r2SCAN + SOC predicts that Ba2TeS4 in P21/m has a valence-band spin splitting Δ$_{v}$ of 0.00 meV, a coefficient α of the SOC-induced valence-band spin splitting of 0.00 eV Å, a conduction-band spin splitting Δ$_{c}$ of 0.00 meV and a conduction-band spin-splitting coefficient α of 0.00 eV Å.
r2SCAN+rVV10 gives Cd5Te4Se in P3m1 (remark: or more) a hole effective mass in the heaviest direction of 50 mₑ.
r2SCAN+rVV10 gives Ni2(dobdc) (C$_{8}$H$_{2}$Ni$_{2}$O$_{6}$) a calculated band gap of 1.53 eV.
HSE gives a missing I atom in Tb$_{7}$RhI$_{12}$ in R$\bar{3}$ (Wyck. 18f, x/a = 0.02, y/b = 0.59, z/c = 0.16) (remark: 4f levels left out) an E(+/0) - E$_{VBM}$ of 0.22 eV and an E$_{CBM}$ - E(+/0) of 0.23 eV.
r²SCAN gives Ti$_{3}$VW in P$\bar{1}$ a DOS at E$_{F}$ of 1.00 per eV per atom.
r²SCAN gives Cr$_{2}$GeSe$_{4}$ in Pnma a magnetic moment per atom of 0.86 μB per atom.
r2SCAN+rVV10 and r2SCAN gives Mo$_{2}$TeSe$_{3}$ in P$\bar{6}$m2 an elastic modulus c$_{11}$ of 171 GPa, an elastic modulus c$_{12}$ of 41.8 GPa, an elastic modulus c$_{13}$ of 11.4 GPa, an elastic modulus c$_{33}$ of 47.1 GPa and an elastic modulus c$_{44}$ of 16.1 GPa.
r2SCAN+rVV10 gives Li$_{2}$SnSe$_{3}$ in Cc an effective electron mass at 10° to the ab-plane normal of 0.24 mₑ, a m$_{e}$* at 10° from a of 0.44 mₑ and an electron effective mass m$_{e}$* along the b direction of 0.64 mₑ.